Computed values

Y2Ir4InGe3 (space group P-4m2) by r2SCAN => cell volume 184.2 Å³, number of atoms in the cell 10
La3Hg (space group P63/mmc) by PBEsol => unit cell volume (8 atoms) 237.5 Å³
diarsenic triselenide (As2Se3) (space group P21/c) by PET-OMat-S+D3(BJ) (machine-learned potential) => unit-cell volume (Z = 4) 488.6 Å³
L21 Ru2VGe by PBE => cell volume (16 atoms) 218.7 Å³
CaCoMnO5 (space group P-1) by r²SCAN+U => volume of the unit cell (Z = 2) 182.1 Å³
SrCaHf2N4 (space group P4mm) by HSE06 => cell volume V (8 atoms) 129.6 Å³, volume per atom 16.20 Å³
TiNb2C2 (space group C2/c) by r2SCAN => unit-cell volume (20 atoms) 257.6 Å³, volume per atom 12.88 Å³
Ag2CuSbS4 (space group I-42m) by PET-OMAD-S (machine-learned potential) => volume of the unit cell (16 atoms) 346.3 Å³, volume per atom 21.64 Å³
Nb2Mo (space group I4/mmm) by r2SCAN => cell volume V 102.7 Å³, number of formula units Z 2
LaBrI2 (space group P21/m) by r2SCAN => cell volume (8 atoms) 299.0 Å³
BaMgGeS4 (space group Fdd2) by r²SCAN+rVV10 => cell volume V (224 atoms) 5802 Å³
CaPd3V4O12 (space group Im-3) by r2SCAN => cell volume V (40 atoms) 403.6 Å³
WNi2Cu (space group P4/mmm) by PBEsol => cell volume (Z = 1) 47.73 Å³
LuH2S2Cl (space group P21/m) by PBEsol => unit cell volume (12 atoms) 205.9 Å³
Cs2SnCl4IBr (space group I4mm) by LDA => unit cell volume (Z = 2) 552.0 Å³
NdAl2Ge2 (space group P-3m1) by r2SCAN => volume of the conventional unit cell 109.1 Å³, number of formula units Z 1
NiAu3 (space group I4/mmm) by PBEsol => unit cell volume 123.2 Å³, number of atoms in the cell 8
YTaGa2As2 (space group F222) by PET-MAD-S 1.6 (machine-learned potential) => cell volume 440.4 Å³, number of formula units Z 4
B1 rubidium fluoride by PET-OMAD-S (machine-learned potential) => cell volume 176.8 Å³, number of atoms in the cell 8
Ta2WV (space group P4/mmm) by PBEsol => unit cell volume 63.92 Å³, number of atoms in the cell 4
TbTe (space group P-6m2) by PBE => unit-cell volume 62.70 Å³, number of atoms in the cell 2
La2ZnGa (space group Pmm2) by r²SCAN+rVV10 => conventional cell volume (Z = 1) 100.9 Å³
Ti2Ni9Si (space group P4/mmm) by r2SCAN => unit cell volume (Z = 1) 132.6 Å³
PdNiSi (space group P4/nmm) by PBEsol => unit cell volume 74.51 Å³, number of atoms in the cell 6